When Sr₃Ru(CN)₃ (P6₃/m) is calculated with DFT-r2SCAN, the Ru quadrupolar coupling constant C_Q (absolute value) is 269 MHz, the highest NQR transition frequency for Ru is 80.6 MHz, the EFG V_zz (C) is -5.24 ×10²¹ V/m², the C-site field-gradient asymmetry parameter is 0.03, the EFG V_zz (N) is -3.68 ×10²¹ V/m² and the N-site field-gradient asymmetry parameter is 0.03.